Calculated properties

| formula | space group | theory | net spin moment [Bohr magnetons per atom] |
|---|---|---|---|
| Co2ZnAl3 | P4/mmm, no. 123 | DFT (r2SCAN) | 0.00 |
| EuMnOsP2 | I-4m2, no. 119 | DFT (r2SCAN) | 0.00 |
| Rb4RhSCl12 | P4/mmm, no. 123 | r2SCAN+rVV10 | 0.00 |
| RbCoO2 | I-42d, no. 122 | r2SCAN+U | 0.00 |
| Mg2TiSn | P4/mmm | DFT (r2SCAN) | 0.00 |
| Ti2V(PO4)3 | R-3c | r2SCAN+U | 0.11 |
| Nb3VO8 | Pmmm | DFT (r2SCAN) | 0.27 |
| FeMn | Pm-3m, no. 221 | hybrid DFT (HSE06) | 3.63 |